Computed values

formula & space group & system & method & remark & result \\
\hline
In$_x$Al$_{1-x}$P (x = 0.5625)/Zn$_x$Cd$_{1-x}$S (x = 0.5) heterostructure, strained to Ge (110) & - & - & HSE06 with spin–orbit coupling & - & valence band step from the second layer to the first layer 0.912 eV; computed energy gap of the first layer 2.101 eV; computed energy gap of the second layer 2.544 eV \\
calcite-type GaBO$_3$ & - & temperature: 300, grain: 20 & r²SCAN & - & lattice thermal conductivity along the c axis at 300 K (BTE, r2SCAN) 17.53 W m-1 K-1 \\
C$_6$H$_4$O$_2$NBr & P$\bar{1}$, triclinic & - & r²SCAN+rVV10 shifted to the HSE06 gap & - & absorption threshold for vertical transitions at α = 1 μm⁻¹ 3.42 eV; computed absorption onset energy minus bandgap 0.10 eV; absorption threshold for vertical transitions at α = 10 μm⁻¹ 3.47 eV; direct-transition absorption coefficient α(589 nm) 0.00 per μm; ideal solar cell efficiency for a 0.5 μm thick absorber with direct absorption only 1.6 % \\
Y-Cu-Bi compound Y$_{12}$Cu$_6$Bi & Im$\bar{3}$, cubic & - & r²SCAN & - & mean atomic volume 25.8 Å³ per atom \\
CsAuTe$_3$ (cesium gold telluride) & C2/c, monoclinic & - & r²SCAN+rVV10 & - & electron effective mass for density of states calculations 1.1 mₑ; N$_c$ at 300 K 3.1e+19 per cm³; E$_{CB2}$ − E$_{CB1}$ 0.19 eV; hole effective mass 0.53 mₑ; m$_h$* (DOS) 1.1 mₑ; effective density of states in the valence band at 300 K 2.8e+19 per cm³ \\
C20H22Br2I2N8O4S2 & P-1 & - & r²SCAN with spin–orbit coupling & - & band gap E$_g$ including spin-orbit coupling (r2SCAN) 2.26 eV \\
15R-SiC & R3m, rhombohedral & ε$_{biax}$ = +1.6% in the (11$\bar{2}$0) plane, all other strains zero & non-SCC DFTB (tight binding) & - & lowest zone-centre optic mode frequency (negative when imaginary) 163.5 cm⁻¹ \\
Ca$_2$PtO$_4$ (calcium platinum oxide) & Pbam, orthorhombic & point defect S$_{\mathrm{O}}$ (next to 2 Pt), 1/16 substitution & GAM & doubtful: it includes the strain energy of another functional's geometry & ΔE$_{sub}$ 1.38 eV \\